{"formula": "ZnMnCdMg3O6", "sg": "Cm, monoclinic", "xc": "DFT (PBEsol)", "mean distance from Zn to its 4 nearest neighbours [Å]": 1.991, "mean distance from Mn to its 4 nearest neighbours [Å]": 2.037}